Calculated properties

crystal, space group, lab value, method, electron-phonon resistivity at 300 K [μΩ cm]
Hf2TiC3, P-3m1, -, r²SCAN, 14
BaScMg, Imma, -, GGA-PBEsol, 128
trigonal BHfSTi, P3̄m1, -, GGA-PBEsol, 29
C40 NbSi₂, -, resistivity = 50 μΩ cm, r²SCAN, 31